First-principles data

Q: What does r2SCAN meta-GGA give for O and S on each other's sites in Bi2O2S (Pnnm) (charge: 0)?
A: The antisite pair formation energy (nearby sites) is 2.59 eV.

Task: estimate the r2SCAN meta-GGA result for the lanthanum–zinc anti-site defect pair in As3LaZn3 (Pnma) (charge: 0) (remark: ends as another defect, in which an exchanged atom lies far from the site that it was given).
Answer: antisite pair formation energy (nearby sites) 1.73 eV

Task: estimate the r2SCAN meta-GGA result for the ruthenium–silicon anti-site defect pair in LaRu2Si2 (I4/mmm) (charge: 0).
Answer: antisite pair formation energy (nearby sites) 3.93 eV

Q: What does r2SCAN meta-GGA give for the germanium–zinc anti-site defect pair in LiNbO3-type zinc metagermanate (charge: 0)?
A: The antisite pair formation energy (nearby sites) is 0.33 eV.

Task: estimate the r2SCAN+U result for the lanthanum–molybdenum anti-site defect pair in La7Mo7O30 (R-3) (charge: 0).
Answer: antisite pair formation energy (nearby sites) 3.46 eV

Q: What does r2SCAN meta-GGA give for Ge and Si on each other's sites in Be2GeSiAs4 (I-4) (charge: 0)?
A: The antisite pair formation energy (nearby sites) is 0.01 eV.

Q: What does r2SCAN meta-GGA give for the cadmium–magnesium anti-site defect pair in CdMg5O6 (C2/m) (charge: 0)?
A: The antisite pair formation energy (nearby sites) is 0.01 eV.

Q: What does r2SCAN meta-GGA give for the manganese–titanium anti-site defect pair in Mn2P12Ti (C2/c) (charge: 0)?
A: The antisite pair formation energy (nearby sites) is 2.52 eV.

Task: estimate the r2SCAN meta-GGA result for the niobium–strontium anti-site defect pair in monoclinic strontium metaniobate (charge: 0).
Answer: antisite pair formation energy (nearby sites) 4.48 eV

Q: What does r2SCAN meta-GGA give for the cadmium–copper anti-site defect pair in CdCu2O4 (I41/a) (charge: 0)?
A: The antisite pair formation energy (nearby sites) is 3.11 eV.

Q: What does r2SCAN meta-GGA give for the iridium–tin anti-site defect pair in IrSn4 (I41/acd) (charge: 0)?
A: The antisite pair formation energy (nearby sites) is 2.64 eV.

Task: estimate the r2SCAN meta-GGA result for the indium–titanium anti-site defect pair in inverse perovskite InNTi3 (charge: 0).
Answer: antisite pair formation energy (nearby sites) 3.27 eV

Task: estimate the r2SCAN+rVV10 result for Ba and In on each other's sites in Ba5In4Te4S7 (Imm2) (charge: 0) (remark: ends as another defect, in which an exchanged atom lies far from the site that it was given).
Answer: antisite pair formation energy (nearby sites) 2.44 eV

Task: estimate the r2SCAN meta-GGA result for the bismuth–scandium anti-site defect pair in bismuth scandate (BiScO3) (Pnma) (charge: 0).
Answer: antisite pair formation energy (nearby sites) 1.80 eV

Q: What does r2SCAN meta-GGA give for the gallium–zinc anti-site defect pair in defect chalcopyrite zinc gallium selenide (charge: 0)?
A: The antisite pair formation energy (nearby sites) is 0.33 eV.

Task: estimate the r2SCAN meta-GGA result for La and Mg on each other's sites in La4Mg7Ge6 (C2/m) (charge: 0).
Answer: antisite pair formation energy (nearby sites) 2.06 eV

Q: What does r2SCAN+rVV10 give for the antimony–strontium anti-site defect pair in SbSr2 (I4/mmm) (charge: 0)?
A: The antisite pair formation energy (nearby sites) is 3.66 eV.

Q: What does r2SCAN meta-GGA give for Hf and Ti on each other's sites in Hf2Ti2C3 (C2/m) (charge: 0)?
A: The antisite pair formation energy (nearby sites) is 0.50 eV.

Task: estimate the r2SCAN meta-GGA result for As and Zn on each other's sites in Sr2Zn2As3 (C2/m) (charge: 0) (remark: ends as another defect, in which an exchanged atom lies far from the site that it was given).
Answer: antisite pair formation energy (nearby sites) 2.49 eV

Task: estimate the r2SCAN meta-GGA result for the cobalt–silicon anti-site defect pair in Co3Si (P63/mmc) (charge: 0).
Answer: antisite pair formation energy (nearby sites) 0.07 eV

Q: What does r2SCAN meta-GGA give for the aluminum–hafnium anti-site defect pair in Al3Hf5N (P63/mcm) (charge: 0)?
A: The antisite pair formation energy (nearby sites) is 1.95 eV.

Task: estimate the r2SCAN meta-GGA result for the molybdenum–tin anti-site defect pair in MoO4Sn (I41md) (charge: 0).
Answer: antisite pair formation energy (nearby sites) -0.03 eV

Q: What does r2SCAN meta-GGA give for the germanium–yttrium anti-site defect pair in Ge3Y5 (P63/mcm) (charge: 0)?
A: The antisite pair formation energy (nearby sites) is 5.08 eV.

Q: What does r2SCAN meta-GGA give for the germanium–silicon anti-site defect pair in GeSiTi2 (Amm2) (charge: 0)?
A: The antisite pair formation energy (nearby sites) is -0.04 eV.

Q: What does r2SCAN+rVV10 give for the arsenic–barium anti-site defect pair in anti-K2NiF4-type As2Ba4O (charge: 0)?
A: The antisite pair formation energy (nearby sites) is 5.44 eV.

Task: estimate the r2SCAN meta-GGA result for the oxygen–sulfur anti-site defect pair in scandium oxysulfide (Sc2O2S) (P63/mmc) (charge: 0).
Answer: antisite pair formation energy (nearby sites) 3.56 eV

Task: estimate the r2SCAN meta-GGA result for the magnesium–titanium anti-site defect pair in geikielite (magnesium titanate) (charge: 0).
Answer: antisite pair formation energy (nearby sites) 1.46 eV

Q: What does r2SCAN meta-GGA give for the aluminum–titanium anti-site defect pair in titanium aluminum carbide 312 MAX phase (charge: 0)?
A: The antisite pair formation energy (nearby sites) is 3.16 eV.